{"formula": "RuI3", "sg": "R-3", "xc": "optB88-vdW", "volume of the conventional unit cell (hexagonal axes, 24 atoms) [Å³]": 805.2}